Simulation summary

FeCo4 (space group I4/m) | r²SCAN | μ_0M (r2SCAN): 2.20 T | anisotropy field μ0H_A (self-consistent r2SCAN): 0.3 T | theoretical maximum BH product from self-consistent r2SCAN calculations: 500 kJ/m³ | hardness parameter κ from self-consistent r2SCAN calculations: 0.28